First-principles data

Q: What does SCAN give for Li2PtSb (space group F-43m)?
A: The cell volume is 243.0 Å³, the number of formula units Z is 4 and the volume per atom is 15.19 Å³.

Task: estimate the DFT (PBEsol) result for ZrCs$_{2}$F$_{6}$ (space group #225).
Answer: cell volume (Z = 4) 779.8 Å³